Simulation summary

[r2SCAN] YNb2N4 (Cmcm): partial DOS of Y 4d states at E_F per eV and Y atom = 0.024, partial DOS of Nb 4d states at E_F per eV and Nb atom = 0.44, partial DOS of N 2p states at E_F per eV and N atom = 0.070
[r2SCAN] Y2AgAl (Fm-3m): partial DOS of Y 4d states at E_F per eV and Y atom = 0.92, partial DOS of Ag 4d states at E_F per eV and Ag atom = 0.077, partial DOS of Al 3p states at E_F per eV and Al atom = 0.16
[r2SCAN] TiCuGaAl (Pmmm): partial DOS of Ti 3d states at E_F per eV and Ti atom = 1.06, partial DOS of Cu 3d states at E_F per eV and Cu atom = 0.12, partial DOS of Ga 4s states at E_F per eV and Ga atom = 0.010, partial DOS of Ga 4p states at E_F per eV and Ga atom = 0.14, partial DOS of Al 3p states at E_F per eV and Al atom = 0.15
[r²SCAN+rVV10] Y4InAsTe2 (P2/m): partial DOS of Y 4d states at E_F per eV and Y atom = 0.34, partial DOS of In 5s states at E_F per eV and In atom = 0.002, partial DOS of In 5p states at E_F per eV and In atom = 0.37, partial DOS of As 4s states at E_F per eV and As atom = 0.001, partial DOS of As 4p states at E_F per eV and As atom = 0.042, partial DOS of Te 5s states at E_F per eV and Te atom = 0.002
[r²SCAN+rVV10] MgSnP (C2/m): partial DOS of Sn 5s states at E_F per eV and Sn atom = 0.00, partial DOS of Sn 5p states at E_F per eV and Sn atom = 0.004, partial DOS of P 3p states at E_F per eV and P atom = 0.002
[r2SCAN] Ni2AgSi4 (R-3m): partial DOS of Ni 3d states at E_F per eV and Ni atom = 0.19, partial DOS of Ag 4d states at E_F per eV and Ag atom = 0.074, partial DOS of Si 3p states at E_F per eV and Si atom = 0.21
[r2SCAN] Ba3LaO4 (I4/mmm): partial DOS of Ba 5d states at E_F per eV and Ba atom = 0.39, partial DOS of La 5d states at E_F per eV and La atom = 0.47, partial DOS of La 4f states at E_F per eV and La atom = 0.081, partial DOS of O 2p states at E_F per eV and O atom = 0.024
[r2SCAN] CaRh2B2N (I4/mmm): partial DOS of Ca 3d states at E_F per eV and Ca atom = 0.079, partial DOS of Rh 4d states at E_F per eV and Rh atom = 0.43, partial DOS of B 2p states at E_F per eV and B atom = 0.15, partial DOS of N 2p states at E_F per eV and N atom = 0.093
[r2SCAN] Zr6AuAl (P4/mmm): partial DOS of Zr 4d states at E_F per eV and Zr atom = 0.90, partial DOS of Au 5d states at E_F per eV and Au atom = 0.13, partial DOS of Al 3p states at E_F per eV and Al atom = 0.18
[r²SCAN+rVV10] CuAs2Se (P3m1): partial DOS of Cu 3d states at E_F per eV and Cu atom = 0.37, partial DOS of As 4s states at E_F per eV and As atom = 0.039, partial DOS of As 4p states at E_F per eV and As atom = 0.16, partial DOS of Se 4p states at E_F per eV and Se atom = 0.69
[r2SCAN] Nb2Si (I4/mcm): partial DOS of Nb 4d states at E_F per eV and Nb atom = 0.78, partial DOS of Si 3p states at E_F per eV and Si atom = 0.056
[r2SCAN] Ti3Ru2Rh (P4/mmm): partial DOS of Ti 3d states at E_F per eV and Ti atom = 0.57, partial DOS of Ru 4d states at E_F per eV and Ru atom = 0.22, partial DOS of Rh 4d states at E_F per eV and Rh atom = 0.64
[r2SCAN] Ca2In (P63/mmc): partial DOS of Ca 3d states at E_F per eV and Ca atom = 0.82, partial DOS of In 5s states at E_F per eV and In atom = 0.011, partial DOS of In 5p states at E_F per eV and In atom = 1.64
[r2SCAN] CoRu3Ga4 (P4/mmm): partial DOS of Co 3d states at E_F per eV and Co atom = 0.68, partial DOS of Ru 4d states at E_F per eV and Ru atom = 1.54, partial DOS of Ga 4s states at E_F per eV and Ga atom = 0.008, partial DOS of Ga 4p states at E_F per eV and Ga atom = 0.12
[r2SCAN] Ca2Zn4GeSi3 (P-4m2): partial DOS of Ca 3d states at E_F per eV and Ca atom = 0.11, partial DOS of Zn 3d states at E_F per eV and Zn atom = 0.011, partial DOS of Ge 4s states at E_F per eV and Ge atom = 0.059, partial DOS of Ge 4p states at E_F per eV and Ge atom = 0.28, partial DOS of Si 3p states at E_F per eV and Si atom = 0.26
[r2SCAN] Sr2Rh4SnBi3 (P-4m2): partial DOS of Sr 4d states at E_F per eV and Sr atom = 0.40, partial DOS of Rh 4d states at E_F per eV and Rh atom = 0.63, partial DOS of Sn 5s states at E_F per eV and Sn atom = 0.038, partial DOS of Sn 5p states at E_F per eV and Sn atom = 0.42, partial DOS of Bi 6s states at E_F per eV and Bi atom = 0.035, partial DOS of Bi 6p states at E_F per eV and Bi atom = 0.40
[r2SCAN] Hf2Pd3 (C2/m): partial DOS of Hf 5d states at E_F per eV and Hf atom = 0.58, partial DOS of Pd 4d states at E_F per eV and Pd atom = 0.13
[r2SCAN] Sr4PtAg (C2/c): partial DOS of Sr 4d states at E_F per eV and Sr atom = 0.59, partial DOS of Pt 5d states at E_F per eV and Pt atom = 0.061, partial DOS of Ag 4d states at E_F per eV and Ag atom = 0.021
[r2SCAN] Ni4ZnSb (C2/m): partial DOS of Ni 3d states at E_F per eV and Ni atom = 0.70, partial DOS of Zn 3d states at E_F per eV and Zn atom = 0.014, partial DOS of Sb 5s states at E_F per eV and Sb atom = 0.060, partial DOS of Sb 5p states at E_F per eV and Sb atom = 0.36
[r2SCAN] MgPt2In4 (R-3m): partial DOS of Pt 5d states at E_F per eV and Pt atom = 0.22, partial DOS of In 5s states at E_F per eV and In atom = 0.073, partial DOS of In 5p states at E_F per eV and In atom = 0.44
[r2SCAN] La4Ir3 (R-3m): partial DOS of La 5d states at E_F per eV and La atom = 0.36, partial DOS of La 4f states at E_F per eV and La atom = 0.048, partial DOS of Ir 5d states at E_F per eV and Ir atom = 0.17
[r2SCAN] TiVMoAl (F-43m): partial DOS of Ti 3d states at E_F per eV and Ti atom = 0.70, partial DOS of V 3d states at E_F per eV and V atom = 0.37, partial DOS of Mo 4d states at E_F per eV and Mo atom = 0.22, partial DOS of Al 3p states at E_F per eV and Al atom = 0.063
[r²SCAN+rVV10] Ti3TaSe8 (R-3m): partial DOS of Ti 3d states at E_F per eV and Ti atom = 0.88, partial DOS of Ta 5d states at E_F per eV and Ta atom = 1.01, partial DOS of Se 4p states at E_F per eV and Se atom = 0.14
[r2SCAN] Zr5Sb3 (Pnma): partial DOS of Zr 4d states at E_F per eV and Zr atom = 0.79, partial DOS of Sb 5s states at E_F per eV and Sb atom = 0.009, partial DOS of Sb 5p states at E_F per eV and Sb atom = 0.12
[r2SCAN] Ho5Ge3C (P63/mcm): partial DOS of Ho 5d states at E_F per eV and Ho atom = 0.68, partial DOS of Ge 4s states at E_F per eV and Ge atom = 0.007, partial DOS of Ge 4p states at E_F per eV and Ge atom = 0.66, partial DOS of C 2p states at E_F per eV and C atom = 0.76
[r2SCAN] SrIrAl9 (P63/mmc): partial DOS of Sr 4d states at E_F per eV and Sr atom = 0.27, partial DOS of Ir 5d states at E_F per eV and Ir atom = 0.22, partial DOS of Al 3p states at E_F per eV and Al atom = 0.25
[r2SCAN] ZrV2Fe9 (R-3m): partial DOS of Zr 4d states at E_F per eV and Zr atom = 0.40, partial DOS of V 3d states at E_F per eV and V atom = 0.78, partial DOS of Fe 3d states at E_F per eV and Fe atom = 0.33
[r2SCAN] YP2 (P21/c): partial DOS of Y 4d states at E_F per eV and Y atom = 0.037, partial DOS of P 3p states at E_F per eV and P atom = 0.019
[r2SCAN] La2Pt2Ag (P4/mbm): partial DOS of La 5d states at E_F per eV and La atom = 1.07, partial DOS of La 4f states at E_F per eV and La atom = 0.091, partial DOS of Pt 5d states at E_F per eV and Pt atom = 0.14, partial DOS of Ag 4d states at E_F per eV and Ag atom = 0.030
[r2SCAN] MgZrRh2 (Fm-3m): partial DOS of Zr 4d states at E_F per eV and Zr atom = 0.35, partial DOS of Rh 4d states at E_F per eV and Rh atom = 0.17
[r2SCAN] ordered SrIn0.8Al0.2 (P4/mmm): partial DOS of Sr 4d states at E_F per eV and Sr atom = 0.37, partial DOS of In 5s states at E_F per eV and In atom = 0.043, partial DOS of In 5p states at E_F per eV and In atom = 0.57, partial DOS of Al 3p states at E_F per eV and Al atom = 0.58
[r²SCAN+U] BaU4O10 (I4/mmm): partial DOS of Ba 5d states at E_F per eV and Ba atom = 0.041, partial DOS of U 6d states at E_F per eV and U atom = 0.011, partial DOS of U 5f states at E_F per eV and U atom = 0.63, partial DOS of O 2p states at E_F per eV and O atom = 0.038